DFT (r2SCAN) gives CrAl$_6$ in #63 a V$_{zz}$(Cr) of -0.92 ×10²¹ V/m², an asymmetry parameter of the electric field gradient at Cr of 0.20, a Cr quadrupolar coupling constant C$_Q$ (absolute value) of 3.33 MHz and a highest-frequency Cr NQR line of 1.68 MHz.

r²SCAN+rVV10 predicts that C16H17NO3S in P-1 has an energy separation between the two highest valence bands of 0.27 eV.

r²SCAN+rVV10 gives Y$_6$SbAs$_2$Se$_3$ in #12 a bare conduction-electron plasma energy E$_p$ of 4.05 eV, a smallest eigenvalue of the unscreened plasma frequency tensor of 3.54 eV, a lowest-energy plasmon of 1.60 eV, a width of the transparency window above the plasmon of 0.03 eV, a fraction of incident sunlight absorbed by an opaque specimen of 55 % and a luminous transmittance T$_{lum}$ for a 10 nm thin film of 68 %.

WC+SOC predicts that ScPdGa in #194 has a density of states within about 0.2 eV of the Fermi energy of 0.453 states/eV per atom.

r²SCAN+D3(BJ) predicts that a neutral missing Bi atom (next to 4 S and 2 Te) in Bi$_3$SbS$_2$Te$_4$ in #1 (calculated in a cell of 30 atoms) has a mean radial shift ⟨Δr⟩ of the defect's first neighbours (negative if inward) of 0.173 Å and a maximum atomic displacement in the host lattice of 0.638 Å.

DFT-PBEsol predicts that Nd$_6$IrO$_{12}$ in #148 (remark: doubtful) has a heat of formation of -2.96 eV atom⁻¹.

rev-vdW-DF2 predicts that TiCu$_2$Si in #123 has a density of states within about 0.2 eV of the Fermi energy of 0.615 states/eV per atom and a mean carrier speed at the Fermi energy of 3.546 10⁵ m/s.

r²SCAN+U gives the (010) facet of Ni$_3$Se$_4$O$_{10}$Cl$_2$ in #12 (terminated by NiCl$_2$ over 3 O, from the bulk band edges) a surface electron affinity χ of 3.83 eV.